Compound; Space group; System; Method; Remark; Result
TiO(SO4); Pnma; -; r2SCAN shifted to the HSE06 gap; -; "long-wavelength limit of the optical refractive index n_∞ 1.85; high-frequency dielectric constant 3.43; real refractive index (589 nm) 1.92; long-wavelength birefringence 0.132; 589 nm birefringence 0.161; Abbe no. 17"
CaAl2B28; P1; -; r²SCAN; -; ΔH_f -0.17 eV/atom
RuO2; P42/mnm; -; HSE; -; calculated direct band gap 0.65 eV
SrLaFeVO6; P1; -; HSE; -; "magnitude of the largest Fe magnetic moment within atomic spheres 3.99 μ_B; magnitude of the largest V magnetic moment within atomic spheres 0.76 μ_B"
orthorhombic RuTe2; -; -; r²SCAN; -; "large-polaron binding energy for holes 6 meV; binding energy E_b of the Frohlich electron polaron 9 meV"
C28H32B2N8O2S4U; P-1; -; r2SCAN+rVV10; -; mean atoms-in-molecules (AIM) charge on S -0.18 e
Ti10Si7(10-10); P-31m; terminated by 2 Si, with 2 Ti beneath; r²SCAN; -; γ_surf 2.16 J/m^2
amorphous Y0.8Sr0.2O1.02N0.25 on a GaN substrate; -; -; r²SCAN; a learned potential made the glass; "ρ (insulator) 4.740 g/cc; optical dielectric constant of the insulator 4.148"
LaSiO3F; P-62m; -; HSE06+BSE; doubtful; "binding energy of the first direct exciton 0.691 eV; BSE refractive index at 589 nm 1.851"
TaPd6Ni2; C2/m; -; MACE-MPA-0 (machine-learned potential); -; lowest zone-centre optic mode frequency (negative when imaginary) 70.26 cm-1
SrNi; Cmcm; -; r²SCAN; -; "distance between nearest nickel atoms 2.26 Å; nearest-neighbour Sr–Ni distance 3.00 Å"
MgNiAu2; P4/mmm; -; HSE; -; calculated band-gap energy 0.00 eV
SrZrGe2O7; C2; holes; r2SCAN with spin–orbit coupling; -; "largest ratio of power factor to scattering time at 300 K 10 ×10¹⁰ W/(m K² s); largest ratio of power factor to scattering time at 600 K 16 ×10¹⁰ W/(m K² s); largest ratio of power factor to scattering time at 900 K 16 ×10¹⁰ W/(m K² s)"
InGaZnO4; P2/m; N-vacancy pair (N_O–V_Zn), ordered arrangement of the alloy atoms; PBE0; "the host may rearrange around N_O–v_Zn(+5); N_O–v_Zn(+5) may not be converged; N_O–v_Zn(+3) can rearrange into a lower defect; the host may rearrange around N_O–v_Zn(+3); N_O–v_Zn can rearrange into a lower defect"; E(3+/5+) - E_VBM 0.85 eV
SrSeO3; Pnma; holes; HSE06 with spin–orbit coupling; -; "thermoelectric power at 600 K and a carrier density of 1e+18 cm⁻³ 782 uV/K; thermoelectric power at 600 K and a carrier density of 1e+19 cm⁻³ 584 uV/K; thermoelectric power at 600 K and a carrier density of 1e+20 cm⁻³ 386 uV/K; thermoelectric power at 600 K and a carrier density of 1e+21 cm⁻³ 189 uV/K"
LaYPd4Ge2; P-6m2; -; r²SCAN; -; DOS at E_F 0.58 per eV per atom